Calculated properties

Be19B2C9 [R3m] by r2SCANh => volume of the conventional unit cell (hexagonal axes, 180 atoms) 1204 Å³
LuHfRh2 [Fm-3m] by r²SCAN => unit cell volume (Z = 4) 285.6 Å³, volume per atom 17.85 Å³
Mg-Ca-Pt compound MgCa2Pt2 [Immm] by PBEsol => unit cell volume (10 atoms) 215.1 Å³, volume per atom 21.51 Å³
B5Sb3As2 [Imm2] by r²SCAN => unit cell volume 326.4 Å³, number of atoms in the cell 20
lead tin sulfide PbSn4S5 [R-3m] by PBEsol => volume of the conventional unit cell (hexagonal axes, 30 atoms) 722.3 Å³
lead magnesium selenide Pb2Mg5Se7 [R-3m] by r2SCAN+rVV10 => unit cell volume (hexagonal axes, Z = 3) 953.0 Å³
RbLiPdAs2 [Cmcm] by r²SCAN => cell volume (20 atoms) 472.8 Å³
As2Te2Se [R-3m] by r2SCAN+D4 => volume of the unit cell (hexagonal axes) 402.4 Å³, number of formula units Z 3
In8Se3S [P3m1] by PBE+D3(BJ) => volume of the conventional unit cell 312.6 Å³, number of formula units Z 1
ZrHgSe2 [R-3m] by PBEsol => unit cell volume (hexagonal axes, Z = 3) 304.2 Å³
strontium carbide SrC6 [R-3m] by PBEsol => volume of the unit cell (hexagonal axes, Z = 3) 236.4 Å³
scandium iron bismuth oxide Sc2FeBiO6 [R3] by MACE-MPA-0 (machine-learned potential) => volume of the unit cell (hexagonal axes) 383.6 Å³, number of formula units Z 3
potassium zinc scandium telluride KZn2ScTe4 [P-3m1] by r²SCAN => unit cell volume 246.2 Å³, number of atoms in the cell 8, volume per atom 30.78 Å³
Cd2Sn2Sb3N [C2] by r²SCAN => unit cell volume (16 atoms) 460.2 Å³
HfMnAu4 [P4/mmm] by MS-B86bl => volume of the conventional unit cell 104.2 Å³, number of atoms in the cell 6
PtCOCl2 [P-4] by r2SCAN+D4 => unit-cell volume 448.8 Å³, number of formula units Z 4
VBGe2 [R3m] by PET-OMat-S (machine-learned potential) => conventional cell volume (hexagonal axes, 12 atoms) 170.3 Å³
cesium cobalt iron oxide Cs3CoFe3O8 [P1] by HSE06 => cell volume V 293.6 Å³, number of formula units Z 1
magnesia by PBEsol => cell volume (8 atoms) 74.60 Å³
Ca5AsP7 [Cm] by r²SCAN => conventional cell volume 592.6 Å³, number of formula units Z 2
Sc-Pd-Ni-Cu compound Sc4PdNi2Cu [R-3m] by r2SCAN+SOC => volume of the unit cell (hexagonal axes, 24 atoms) 396.1 Å³
TlAgSbBr6 [P-31c] by r2SCAN+rVV10 => volume of the unit cell (Z = 2) 580.3 Å³
Gd-Ir-Be compound Gd2Ir6Be11 [R-3m] by r²SCAN => conventional cell volume (hexagonal axes, Z = 3) 690.8 Å³, volume per atom 12.12 Å³
mercury indium phosphide HgIn4P5 [I-4] by r2SCAN+rVV10 => volume of the unit cell 505.8 Å³, number of atoms in the cell 20
rock salt lutetium monotelluride by r²SCAN => unit cell volume 218.1 Å³, number of formula units Z 4
Al-Co compound Al3Co [Pm-3m] by EAM (force field) => unit cell volume 60.75 Å³, number of formula units Z 1, volume per atom 15.19 Å³
Li2Sc2O [Fd-3m] by r2SCAN+rVV10 => cell volume (40 atoms) 835.2 Å³, volume per atom 20.88 Å³
calcium magnesium nitride Ca3Mg3N4 [C2] by LDA => volume of the unit cell (Z = 2) 294.3 Å³, volume per atom 14.72 Å³
Ni-Cu compound Ni3Cu7 [Cm] by r²SCAN => unit cell volume (Z = 2) 221.9 Å³
monoclinic niobium(IV) telluride [C2/m] by PBE => cell volume 488.6 Å³, number of atoms in the cell 18, volume per atom 27.15 Å³
rubidium lithium iridium bromide Rb2LiIrBr6 [P-3m1] by HSE06 => unit cell volume 316.0 Å³, number of atoms in the cell 10
Au-Ti-Ga compound Au2TiGa [Fm-3m] by PBE => volume of the unit cell (Z = 4) 272.5 Å³